DFT results

Task: estimate the r²SCAN result for hexagonal NiSe.
Answer: electrons per atom (filled shells, Ni 3d) 8.6, band centre from the valence band top (filled shells, Ni 3d) -2.69 eV, electrons per atom (filled shells, Se 4p) 4.7 and band centre from the valence band top (filled shells, Se 4p) -4.07 eV

Task: estimate the r²SCAN result for NaK₂GeF₈ (P1̄).
Answer: electrons per atom (filled shells, K 3p) 6.0, band centre from the valence band top (filled shells, K 3p) -9.28 eV, electrons per atom (filled shells, Ge 4s) 0.5, band centre from the valence band top (filled shells, Ge 4s) -6.23 eV, electrons per atom (filled shells, Ge 4p) 0.7 and band centre from the valence band top (filled shells, Ge 4p) -3.51 eV

Q: What does r²SCAN give for Nb₂Ge (I4/mmm)?
A: The electrons per atom (filled shells, Nb 4d) is 4.3, the band centre from the Fermi level (filled shells, Nb 4d) is -2.54 eV, the electrons per atom (filled shells, Ge 4s) is 1.2, the band centre from the Fermi level (filled shells, Ge 4s) is -9.73 eV, the electrons per atom (filled shells, Ge 4p) is 2.9 and the band centre from the Fermi level (filled shells, Ge 4p) is -3.70 eV.

Task: estimate the r2SCAN+rVV10 result for C₂₀H₁₃N₃S (P1̄).
Answer: electrons per atom (filled shells, C 2p) 2.7, band centre from the valence band top (filled shells, C 2p) -5.18 eV, electrons per atom (filled shells, H 1s) 0.7, band centre from the valence band top (filled shells, H 1s) -6.27 eV, electrons per atom (filled shells, N 2p) 3.2 and band centre from the valence band top (filled shells, N 2p) -4.59 eV

Q: What does r²SCAN give for MoNb₃Ta₄ (P4/mmm)?
A: The electrons per atom (filled shells, Ta 5d) is 3.9, the band centre from the Fermi level (filled shells, Ta 5d) is -1.73 eV, the electrons per atom (filled shells, Nb 4d) is 4.3, the band centre from the Fermi level (filled shells, Nb 4d) is -1.70 eV, the electrons per atom (filled shells, Mo 4d) is 5.4 and the band centre from the Fermi level (filled shells, Mo 4d) is -1.92 eV.

Q: What does r2SCAN+rVV10 give for LiPu2Br6 (P-31m)?
A: The electrons per atom (filled shells, Pu 6d) is 1.6, the electrons per atom (filled shells, Pu 5f) is 5.6, the band centre from the Fermi level (filled shells, Pu 5f) is -0.94 eV, the electrons per atom (filled shells, Br 4p) is 5.3 and the band centre from the Fermi level (filled shells, Br 4p) is -4.64 eV.

Q: What does r²SCAN give for CaCo4Sn4Ge2 (I-42m)?
A: The electrons per atom (filled shells, Co 3d) is 8.1, the band centre from the Fermi level (filled shells, Co 3d) is -1.89 eV, the electrons per atom (filled shells, Sn 5s) is 1.5, the band centre from the Fermi level (filled shells, Sn 5s) is -7.82 eV, the electrons per atom (filled shells, Sn 5p) is 2.7 and the band centre from the Fermi level (filled shells, Sn 5p) is -3.80 eV.

Task: estimate the r²SCAN result for Gd6CrSi2S14 (P1).
Answer: electrons per atom (filled shells, S 3p) 4.7 and band centre from the valence band top (filled shells, S 3p) -4.00 eV

Q: What does r²SCAN give for AlMnZr (Amm2)?
A: The electrons per atom (filled shells, Zr 4d) is 3.2, the band centre from the Fermi level (filled shells, Zr 4d) is -1.70 eV, the electrons per atom (filled shells, Mn 3d) is 5.6, the band centre from the Fermi level (filled shells, Mn 3d) is -2.93 eV, the electrons per atom (filled shells, Al 3p) is 2.5 and the band centre from the Fermi level (filled shells, Al 3p) is -3.01 eV.

Q: What does r²SCAN give for Zn₁₁CrZr (C2/m)?
A: The electrons per atom (filled shells, Zr 4d) is 3.8, the band centre from the Fermi level (filled shells, Zr 4d) is -1.87 eV, the electrons per atom (filled shells, Cr 3d) is 5.4, the band centre from the Fermi level (filled shells, Cr 3d) is -2.08 eV, the electrons per atom (filled shells, Zn 3d) is 10 and the band centre from the Fermi level (filled shells, Zn 3d) is -7.80 eV.

Q: What does r²SCAN give for TaIrIn₇O₈ (F4̄3m)?
A: The electrons per atom (filled shells, In 5s) is 1.0, the band centre from the Fermi level (filled shells, In 5s) is -5.47 eV, the electrons per atom (filled shells, In 5p) is 1.1, the band centre from the Fermi level (filled shells, In 5p) is -4.61 eV, the electrons per atom (filled shells, Ir 5d) is 8.1 and the band centre from the Fermi level (filled shells, Ir 5d) is -2.96 eV.

Task: estimate the r²SCAN result for InTi₂HfC (P4/mmm).
Answer: electrons per atom (filled shells, In 5p) 2.6, band centre from the Fermi level (filled shells, In 5p) -2.63 eV, electrons per atom (filled shells, C 2p) 3.4 and band centre from the Fermi level (filled shells, C 2p) -3.80 eV

Task: estimate the r²SCAN result for Al₉Pd₃La₂ (Cmcm).
Answer: electrons per atom (filled shells, Al 3p) 2.0 and band centre from the Fermi level (filled shells, Al 3p) -3.87 eV

Q: What does r²SCAN give for tau-Al₂Co₂₁B₆?
A: The electrons per atom (filled shells, Co 3d) is 7.8, the band centre from the Fermi level (filled shells, Co 3d) is -2.50 eV, the electrons per atom (filled shells, Al 3p) is 2.5, the band centre from the Fermi level (filled shells, Al 3p) is -3.94 eV, the electrons per atom (filled shells, B 2p) is 2.8 and the band centre from the Fermi level (filled shells, B 2p) is -4.66 eV.

Q: What does r²SCAN give for Co₄HfSc (F4̄3m)?
A: The electrons per atom (filled shells, Sc 3d) is 2.0, the band centre from the Fermi level (filled shells, Sc 3d) is -2.32 eV, the electrons per atom (filled shells, Hf 5d) is 3.2, the band centre from the Fermi level (filled shells, Hf 5d) is -2.62 eV, the electrons per atom (filled shells, Co 3d) is 7.8 and the band centre from the Fermi level (filled shells, Co 3d) is -2.42 eV.

Q: What does r2SCAN+rVV10 give for SiTe (Cm)?
A: The electrons per atom (filled shells, Si 3p) is 2.6, the electrons per atom (filled shells, Te 5s) is 1.8, the band centre from the valence band top (filled shells, Te 5s) is -11.21 eV, the electrons per atom (filled shells, Te 5p) is 4.2 and the band centre from the valence band top (filled shells, Te 5p) is -2.86 eV.

Q: What does r²SCAN give for KPt(PO4)2 (P-3)?
A: The electrons per atom (filled shells, O 2p) is 4.9 and the band centre from the Fermi level (filled shells, O 2p) is -3.15 eV.

Q: What does r²SCAN give for Pd2PtB (Pmmn)?
A: The electrons per atom (filled shells, Pd 4d) is 9.2, the band centre from the Fermi level (filled shells, Pd 4d) is -3.14 eV, the electrons per atom (filled shells, Pt 5d) is 8.9, the band centre from the Fermi level (filled shells, Pt 5d) is -3.71 eV, the electrons per atom (filled shells, B 2p) is 2.3 and the band centre from the Fermi level (filled shells, B 2p) is -5.28 eV.

Task: estimate the r2SCAN+rVV10 result for ordered HgTe₀.₂₅Se₀.₂₅S₀.₅ (I4̄2m).
Answer: electrons per atom (filled shells, Se 4p) 5.0, band centre from the Fermi level (filled shells, Se 4p) -2.62 eV, electrons per atom (filled shells, S 3p) 5.0 and band centre from the Fermi level (filled shells, S 3p) -2.98 eV

Task: estimate the r2SCAN+rVV10 result for C10H10AgClN4O4S (P21212).
Answer: electrons per atom (filled shells, Ag 4d) 9.9, band centre from the valence band top (filled shells, Ag 4d) -1.46 eV, electrons per atom (filled shells, C 2p) 2.6, band centre from the valence band top (filled shells, C 2p) -5.54 eV, electrons per atom (filled shells, O 2p) 4.7 and band centre from the valence band top (filled shells, O 2p) -3.46 eV

Task: estimate the r²SCAN result for Co₁₇Ca₂ (R3̄m).
Answer: electrons per atom (filled shells, Co 3d) 7.8 and band centre from the Fermi level (filled shells, Co 3d) -2.96 eV

Q: What does r²SCAN give for NpBa₂LiO₆ (C2/m)?
A: The electrons per atom (filled shells, Ba 5p) is 5.9, the band centre from the valence band top (filled shells, Ba 5p) is -10.81 eV, the electrons per atom (filled shells, Np 6d) is 1.9, the band centre from the valence band top (filled shells, Np 6d) is -3.21 eV, the electrons per atom (filled shells, Np 5f) is 3.5 and the band centre from the valence band top (filled shells, Np 5f) is -2.10 eV.

Task: estimate the r²SCAN result for In₂Mg₃Sc₃ (Amm2).
Answer: electrons per atom (filled shells, Sc 3d) 2.0, band centre from the Fermi level (filled shells, Sc 3d) -1.18 eV, electrons per atom (filled shells, In 5s) 1.4, band centre from the Fermi level (filled shells, In 5s) -5.82 eV, electrons per atom (filled shells, In 5p) 3.3 and band centre from the Fermi level (filled shells, In 5p) -2.16 eV

Q: What does r²SCAN give for In₂La₂Si (Cmcm)?
A: The electrons per atom (filled shells, In 5p) is 2.1, the band centre from the Fermi level (filled shells, In 5p) is -2.49 eV, the electrons per atom (filled shells, Si 3p) is 2.9 and the band centre from the Fermi level (filled shells, Si 3p) is -2.20 eV.